r²SCAN+U gives Cu3Ra2O4Br2 (space group I4/mmm, no. 139) a formation energy from the elements of -1.65 eV atom⁻¹. AM05 predicts that Pt3YGe (space group P4mm, no. 99) has a formation energy from the elements of -0.89 eV atom⁻¹. r²SCAN+rVV10 gives TlCaYCl6 (space group P-31c) a formation energy from the elements of -2.40 eV atom⁻¹. r2SCAN gives CoCr3P4 (space group Pm, no. 6) a formation energy from the elements of -0.50 eV atom⁻¹. MACE-MPA-0 (machine-learned potential) gives Cd3Mg2Se4Te (space group Imm2, no. 44) a formation energy from the elements of -0.82 eV atom⁻¹. HSEsol predicts that AuZnSCl (space group Pmc2_1, no. 26) has a formation energy from the elements of -0.73 eV atom⁻¹. r2SCAN gives Pt2Ag3Zn4 (space group C2/m) a formation energy from the elements of -0.28 eV atom⁻¹. rev-vdW-DF2 gives W2MoS4Se2 (space group P-3m1, no. 164) a formation energy from the elements of -0.58 eV atom⁻¹. vdW-DF-cx gives In2AlAs2Bi (space group Cm) (remark: doubtful: it includes the strain energy of another functional's geometry) a formation energy from the elements of -0.13 eV atom⁻¹. r2SCAN predicts that Cs2SiF6 (caesium hexafluorosilicate) (space group Fm-3m, no. 225) has a formation energy from the elements of -3.43 eV atom⁻¹. In the lab, it shows a formation enthalpy of -2801 kJ/mol (298 K). r²SCAN+rVV10 predicts that Cd7WAs16 (space group I222, no. 23) has a formation energy from the elements of 0.03 eV atom⁻¹. r²SCAN+rVV10 gives InCdBr2F (space group P2_1/m, no. 11) a formation energy from the elements of -1.34 eV atom⁻¹. r²SCAN+rVV10 predicts that KLi2AsBr6 (space group R-3) has a formation energy from the elements of -1.26 eV atom⁻¹. PET-OMATPES (a learned potential that was trained on r²SCAN), at its own relaxed structure and not DFT's gives grossite monocalcium dialuminate a formation energy from the elements of -3.32 eV atom⁻¹. When it is measured, the formation enthalpy is -4004 kJ/mol, or -3.458 eV/atom (298 K). rev-vdW-DF2 predicts that Mg3SrSiN4 (space group I4_1/a, no. 88) has a formation energy from the elements of -1.13 eV atom⁻¹. MACE-MPA-0 (machine-learned potential) gives a nanosheet of Zr2Hf3S6Te4 (space group Cm, no. 8) (1L nanosheet) (remark: doubtful: it includes the strain energy of another functional's geometry) a formation energy from the elements of -1.28 eV atom⁻¹. PBEsol gives GaYIn (space group P-62m, no. 189) a formation energy from the elements of -0.56 eV atom⁻¹. optB88-vdW gives Pd2Mg5Sr (space group Immm, no. 71) (remark: doubtful: it includes the strain energy of another functional's geometry) a formation energy from the elements of -0.48 eV atom⁻¹. r2SCAN gives WV8Zr3Ca4O32 (space group Cm, no. 8) a formation energy from the elements of -2.93 eV atom⁻¹. r2SCAN predicts that rhombohedral bismuth iron oxide (space group R3c, no. 161) has a formation energy from the elements of -1.48 eV atom⁻¹. PBEsol gives Ag3Si (space group P6_3/mmc, no. 194) a formation energy from the elements of 0.12 eV atom⁻¹. r²SCAN+U+rVV10 predicts that TlAgMnCl5 (space group P-1) has a formation energy from the elements of -1.09 eV atom⁻¹. r²SCAN+rVV10 predicts that FrIBr2 (space group R-3m, no. 166) has a formation energy from the elements of -1.11 eV atom⁻¹. PBE predicts that mullite-type PbAlO4B has a formation energy from the elements of -2.30 eV atom⁻¹.